First-principles data

formula & symmetry & method & remark & result \\
\hline
ordered In$_{0.5}$Ga$_{0.5}$P & Pmc2$_1$ & DFT (PBEsol) & - & unit-cell volume 180.9 Å³; number of atoms in the cell 8 \\
Y$_2$Ni$_2$Ga & Immm & r2SCAN meta-GGA & - & volume of the conventional unit cell (Z = 2) 183.6 Å³ \\
WMoPt2 & Pm & DFT (PBEsol) & - & unit cell volume 120.5 Å³; number of formula units Z 2 \\
In2B3P5 & Imm2 & r2SCAN meta-GGA & - & unit cell volume 322.7 Å³; number of atoms in the cell 20 \\
In$_6$Al$_2$N$_3$As$_5$ & R3m & r2SCAN meta-GGA & - & unit cell volume (hexagonal axes, Z = 3) 1046 Å³ \\
La$_2$Pt$_7$Al$_{12}$ & P$\bar{6}$ & r2SCAN meta-GGA & - & unit cell volume 361.6 Å³; number of atoms in the cell 21 \\
Ag$_2$Au$_7$Cu & Pm & r2SCAN meta-GGA & - & cell volume 169.3 Å³; number of atoms in the cell 10 \\
KCuSe & P63/mmc & r2SCAN meta-GGA & - & volume of the unit cell 144.5 Å³; number of atoms in the cell 6; volume per atom 24.08 Å³ \\
WC-type NbN & - & SevenNet-0 (machine-learned potential) & - & volume of the unit cell (2 atoms) 22.18 Å³ \\
CsNaMgCdBi$_2$ & Pmm2 & r2SCAN meta-GGA & - & unit cell volume 219.2 Å³; number of formula units Z 1 \\
SrRu$_2$GeP & I4mm & DFT-LDA & - & volume of the unit cell 174.7 Å³; number of formula units Z 2 \\
LaCeCu$_2$Sn$_2$ & P$\bar{6}$m2 & HSE06 hybrid DFT & doubtful & unit cell volume (Z = 2) 298.4 Å³; volume per atom 24.86 Å³ \\
beta-VO(PO4) & Pnma & r²SCAN+U & - & unit-cell volume (Z = 4) 333.2 Å³ \\
YCo$_2$P$_2$ & I4/mmm & PET-OMat-S (machine-learned potential) & - & cell volume (10 atoms) 138.3 Å³ \\
Pd$_3$P$_2$S$_8$ & P$\bar{3}$m1 & r2SCAN meta-GGA & - & unit cell volume (Z = 1) 315.6 Å³ \\
Zr4N2TeSe & P-6m2 & AM05 & - & cell volume V 130.3 Å³; number of formula units Z 1; volume per atom 16.28 Å³ \\